- La3NiGe2 (Pnma, no. 62): DFT-r2SCAN elastic constant C11 96.2 GPa, elastic constant C12 40.3 GPa, elastic constant C13 45.2 GPa, elastic constant C22 108 GPa, elastic constant C23 38.2 GPa, elastic constant C33 64.1 GPa